First-principles data

| Formula | Space group | Method | Lowest ω_opt(Γ) (r2SCAN+U, < 0 if imaginary) [1/cm] | Highest Γ-point phonon frequency without LO-TO splitting (r2SCAN+U) [1/cm] | Lowest phonon frequency at cell-doubling wave vectors (r2SCAN+U, negative if imaginary) [1/cm] | Largest imaginary phonon frequency (r2SCAN+U, reported as negative, 0 if none) [1/cm] | Highest r2SCAN+U phonon frequency [1/cm] | Average vibrational frequency from r2SCAN with a Hubbard U correction [1/cm] |
|---|---|---|---|---|---|---|---|---|
| Fe₂Al₂As₂O₉ | Pbam | harmonic phonons (r2SCAN+U, with PBEsol+U's Born charges) | 111 | 872 | 67 | 0 | 886 | 407 |
| Cu₃Ga₂VO₆ | P6₃/mcm | harmonic phonons (r2SCAN+U, with PBEsol+U's Born charges) | 49 | 755 | 29 | 0 | 755 | 346 |